Computed values

1. In1 N4 Sr8 (R-3m): GGA-PBEsol volume of the conventional unit cell (hexagonal axes, 39 atoms) 1181 Å³, volume per atom 30.29 Å³
2. Al2B2N3Sb (P3m1): GGA-PBEsol volume of the conventional unit cell (8 atoms) 88.66 Å³